When Nb3Pt4Ga2 in C2/m is calculated with r2SCAN meta-GGA, the elastic constant (C11) is 326 GPa, the elastic constant (C12) is 164 GPa, the elastic constant (C13) is 190 GPa, the elastic constant (C22) is 385 GPa, the elastic constant (C23) is 151 GPa and the elastic constant (C33) is 323 GPa.
We ran r2SCAN meta-GGA on SrSn2 in R-3m and found that its nearest neighbours (Sn–Sn) is 2.93 Å and its nearest neighbours (Sr–Sn) is 3.46 Å.